MEAM (force field) predicts that MnFe5Ni2 (P42/mmc, tetragonal) has a unit-cell volume of 187.6 Å³, a number of atoms in the cell of 16 and a volume per atom of 11.73 Å³. DFT (PBEsol) gives Sr4H4Br3Cl (I4mm) a unit-cell volume (Z = 2) of 490.1 Å³. r2SCAN meta-GGA gives Sr4Cu3Si (Pmm2, orthorhombic) a unit-cell volume (8 atoms) of 226.2 Å³. PET-OMAD-S (machine-learned potential) predicts that SrHfRu2Ge2 (Pmn21, orthorhombic) has a unit-cell volume (12 atoms) of 219.2 Å³ and a volume per atom of 18.27 Å³. r2SCAN meta-GGA gives W2Mn3Fe (R-3m, rhombohedral) a unit-cell volume (hexagonal axes) of 230.9 Å³ and a number of formula units Z of 3. r2SCAN meta-GGA predicts that Mg2NbN3 (C2/c, monoclinic) has a unit-cell volume (48 atoms) of 499.7 Å³ and a volume per atom of 10.41 Å³. DFT (PBE) gives LaYAl2O6 (R32, rhombohedral) a unit-cell volume (hexagonal axes, Z = 3) of 325.5 Å³. r2SCAN meta-GGA predicts that Nb2Mo (I4/mmm, tetragonal) has a unit-cell volume of 102.8 Å³ and a number of formula units Z of 2. PET-OMat-S (machine-learned potential) gives Nb3AsP2 (Cc) a unit-cell volume (24 atoms) of 401.6 Å³ and a volume per atom of 16.74 Å³. r2SCAN meta-GGA gives Co4Pt5 (I4/mmm) a unit-cell volume (Z = 2) of 245.0 Å³ and a volume per atom of 13.61 Å³. r2SCAN+U gives Pb2MgMoO6 (Fm-3m, cubic) a unit-cell volume of 503.6 Å³ and a number of formula units Z of 4. HSE06 hybrid DFT gives CaZnSi (F-43m) a unit-cell volume of 271.0 Å³ and a number of atoms in the cell of 12. DFT (PBE) predicts that KScNb2O6 (Amm2, orthorhombic) has a unit-cell volume (Z = 2) of 263.9 Å³. DFT (PBEsol) predicts that Na4BrCl3 (Pm-3m) has a unit-cell volume of 183.6 Å³, a number of formula units Z of 1 and a volume per atom of 22.94 Å³. DFT (PBEsol) gives Au2CdSiSe2STe (Cm, monoclinic) a unit-cell volume (Z = 2) of 391.3 Å³. revTPSS predicts that L12 Pt3Sn (Pm-3m) has a unit-cell volume (Z = 1) of 64.05 Å³. HSE06+D3 predicts that Li2MgCdP2 (P-4m2, tetragonal) has a unit-cell volume of 103.4 Å³ and a number of formula units Z of 1. r2SCAN+D3(BJ) gives Ge2O3H2 (R-3, rhombohedral) a unit-cell volume (hexagonal axes, Z = 12) of 1088 Å³ and a volume per atom of 12.95 Å³. r2SCAN meta-GGA gives NaLiTa2O6 (R32, rhombohedral) a unit-cell volume (hexagonal axes) of 337.9 Å³ and a number of formula units Z of 3. r2SCAN+D3(BJ) predicts that Hf2Se3S (P-3m1) has a unit-cell volume (12 atoms) of 294.9 Å³. PET-OMat-S (machine-learned potential) gives Ga3Al2P4As (Cm, monoclinic) a unit-cell volume (20 atoms) of 428.3 Å³. r2SCAN meta-GGA predicts that RbCuSe (P-6m2, hexagonal) has a unit-cell volume (Z = 1) of 78.41 Å³ and a volume per atom of 26.14 Å³. r2SCAN meta-GGA predicts that Li4MgFeN4 (Pmmn, orthorhombic) has a unit-cell volume of 202.4 Å³ and a number of formula units Z of 2. r2SCAN meta-GGA predicts that Pb3SnS3Se (R3m) has a unit-cell volume (hexagonal axes, 24 atoms) of 643.3 Å³.